Simulation summary

At the r2SCAN+rVV10 level, gamma-Ge₃N₄ [#227] shows an E_coh of 4.63 eV atom⁻¹.